First-principles data

RbAlTi3O8 [Cm] by DFT (r2SCAN) → cell volume (Z = 2) 297.7 Å³, volume per atom 11.45 Å³
rubidium lithium indium iodide (RbLiInI₃) [#11] by r²SCAN+rVV10 → cell volume (12 atoms) 518.9 Å³
lutetium palladium nitride (Lu₂PdN₂) [#139] by DFT (r2SCAN) → cell volume V (Z = 2) 140.3 Å³
praseodymium yttrium oxide (PrYO₃) [#62] by r²SCAN+U → volume of the conventional unit cell 301.4 Å³, number of formula units Z 4
cesium bismuth chloride (Cs₄BiCl) [#88] by DFT (PBE) → unit cell volume (24 atoms) 1505 Å³, volume per atom 62.72 Å³
Pa9Sc [P4/nmm] by DFT (r2SCAN) → unit cell volume 491.4 Å³, number of atoms in the cell 20, volume per atom 24.57 Å³
In₂Te₄S [#12] by r²SCAN+D3(BJ) → cell volume V 453.9 Å³, number of formula units Z 2
SnSi7 [P-4m2] by TPSS → unit-cell volume 175.0 Å³, number of formula units Z 1
ScMg3AlO6 [R3m] by rigid-ion Morse (force field) → volume of the conventional unit cell (hexagonal axes) 370.4 Å³, number of atoms in the cell 33
LiZn₂GaAl intermetallic [#119] by hybrid DFT (HSE06) → volume of the unit cell 179.2 Å³, number of formula units Z 2
beta-InSe [#194] by DFT (LDA) → unit-cell volume (Z = 4) 227.6 Å³
ZrTa₃Al₂ intermetallic [#42] by DFT (r2SCAN) → unit cell volume (24 atoms) 429.2 Å³
AgTaO3 [C2/m] by r²SCAN+rVV10 → unit cell volume 556.0 Å³, number of atoms in the cell 40
tin antimonide (Sn₃Sb₄) [#176] by DFT (LDA) → unit-cell volume (Z = 2) 517.1 Å³
Mg₃HgIr₂Cu₆ intermetallic [#160] by BEEF-vdW → unit cell volume (hexagonal axes) 556.5 Å³, number of atoms in the cell 36, volume per atom 15.46 Å³
tantalum iridium silicide (TaIrSi) [#189] by DFT (r2SCAN) → volume of the unit cell (9 atoms) 132.7 Å³
CaSn(PO₄)₂ [#12] by DFT (r2SCAN) → unit cell volume (24 atoms) 302.9 Å³
nickel hafnium oxide (NiHf₂O₅) [#14] by r²SCAN+U → volume of the unit cell 698.9 Å³, number of formula units Z 8, volume per atom 10.92 Å³
YNiMn intermetallic [#51] by DFT (PBEsol) → unit-cell volume 101.1 Å³, number of formula units Z 2
barium yttrium rhenium nitride (BaY₂ReN₅) [#140] by HSEsol → conventional cell volume (Z = 4) 521.6 Å³, volume per atom 14.49 Å³
Zn₈Se₅Te₃ [#156] by PET-OMAD-S (machine-learned potential) → unit cell volume 391.6 Å³, number of formula units Z 1
MgOF [#12] by DFT (PBEsol) → volume of the unit cell (Z = 4) 118.9 Å³
BaGe2Cl6 [C2/m] by vdW-DF-cx → unit cell volume 518.6 Å³, number of atoms in the cell 18, volume per atom 28.81 Å³
sodium gadolinium sulfide (NaGdS₂) [#166] by hybrid DFT (HSE06) → cell volume (hexagonal axes, Z = 3) 280.6 Å³, volume per atom 23.38 Å³